According to DD-RSH-CAM, a substitutional Pt atom in cubic diamond (C) has a (2−/−) thermodynamic transition level above the valence band edge of 5.23 eV and a (2−/−) thermodynamic transition level below the conduction band edge of 0.34 eV.
At the r2SCAN meta-GGA level, a randomly substituted solid solution of Sc₁.₅Pt₁.₅In in Pm (remark: The cell didn't keep the structure that is given, since its atoms moved up to 3.9 Å from their sites and it was strained by 8%, so its values are those of a distorted form) shows an enthalpy of mixing of -465.8 meV/atom, a regular-solution coefficient of the mixing energy of -2.484 eV per shared site, a total spin moment per atom of 0.00 μ_B/atom, a density of 9.87 g/cm3 and a relative volume of mixing ΔV_mix/V_Vegard of 3.7 %.
At the r²SCAN with hybrid band edges level, amorphous Si0.6Mg0.4O0.97N0.42 on GaN (remark: a learned potential made the glass) shows a valence-edge offset (barrier for holes from GaN into Si₀.₆Mg₀.₄O₀.₉₇N₀.₄₂) of 0.312 eV.
At the r²SCAN+rVV10 level, Bi₂AlS₄Cl in C2/m shows an electric field gradient Vzz at Bi of -20.8 ×10²¹ V/m², a η of the EFG at Bi of 0.76, a modulus of the bismuth nuclear quadrupole coupling e²Qq/h of 212 MHz, a max. NQR freq. (Bi) of 33.6 MHz, an electric field gradient Vzz at Al of -1.75 ×10²¹ V/m² and a η of the EFG at Al of 0.42.
According to r2SCAN meta-GGA, NaHg₂IO₆ in R3̄ has an electron effective mass in the ab plane of 0.30 m_0 and an effective mass of electrons along the crystallographic c axis of 0.37 m_0.
At the LAK level, a 2D form of CrOCl (ΔL/L0 = +1% along the in-plane direction orthogonal to a shortest lattice vector, other dimensions clamped) shows an ionization potential of 6.83 eV.
According to r2SCAN meta-GGA, La₂Sc₂Ge₂H in I4/mmm has a real part of the dielectric function at 633 nm of 5.8 and an imaginary part of the relative permittivity at 633 nm of 17.
According to SCAN, GeSi₇ in R3 has a volume per atom of 18.5 Å³ per atom.